Simulation summary

* trigonal Er2O2Se (0001) with an orthorhombic Zr3N4 (100) overlayer: r2SCAN+rVV10 W_sep 1.68 J m⁻², shortest distance across the interface 2.05 Å, interfacial dipole 0.08 eV
* tetragonal ZnGa2Se4 (100) with a hexagonal Ti (10-11) overlayer: r2SCAN+rVV10 (remark: this method failed a lab check: work of separation) W_sep 2.30 J m⁻²
* Bi (0001)/Ti-terminated Ti2AlC (0001) (211 MAX type): r2SCAN+rVV10 W_sep 2.59 J m⁻², W_ad (capped at 2γ_metal) 0.62 J m⁻², angle of contact 0 °, interface spacing 2.33 Å
* orthorhombic CaTiO3 (010) with a cubic Al (100) overlayer: r2SCAN+rVV10 (remark: this method failed a lab check: work of separation) W_sep 1.51 J m⁻²
* hexagonal CdSe (0001)B with a hexagonal BN (0001) overlayer, lattice match 2: r2SCAN+rVV10 W_sep 0.367 J m⁻², shortest distance across the interface 2.50 Å, interfacial dipole -0.750 eV
* C2/m CoGe(100) on P63/m Nb3Te4(11-20): r2SCAN+rVV10 W_sep 1.67 J m⁻², shortest distance across the interface 2.45 Å, Φ(film) − Φ(substrate) 0.10 eV
* hexagonal LiPd (10-10) with a tetragonal Ta4N5 (100) overlayer: r2SCAN+rVV10 W_sep 2.75 J m⁻², shortest distance across the interface 2.04 Å, Φ(film) − Φ(substrate) -0.96 eV
* AgMg (110)/ZrO2 (210) (polar orthorhombic hafnia structure): r2SCAN+rVV10 (remark: this method failed a lab check: a work of adhesion's change between two substrates) W_sep 1.37 J m⁻², W_ad (capped at 2γ_metal) 1.37 J m⁻², angle of contact 75.0 °